First-principles data

Calculations on Hf2ZrTaO8 (Pmm2) with PBEsol yield a unit cell volume of 129.4 Å³, a number of formula units Z of 1 and a volume per atom of 10.78 Å³. With LDA, we obtain for rhombohedral Al₂AsP (R3m) a unit cell volume (hexagonal axes) of 255.4 Å³ and a number of formula units Z of 3.